Calculated properties

| formula | symmetry | system | functional | lattice contribution to the thermal conductivity along a within one grain of size 100 nm [W/mK] | κ_L ∥ b (within one 100 nm grain) [W/mK] | intragranular κ_lat along the c axis (grain size 100 nm) [W/mK] |
|---|---|---|---|---|---|---|
| Zr2Pt2InSb | I-42d | at 300 K | DFT (r2SCAN) | 7.4 | 7.4 | 6.7 |
| orthorhombic LiEuO2 | Pnma, orthorhombic | for T = 300 K | DFT (r2SCAN) | 2.1 | 3.1 | 1.9 |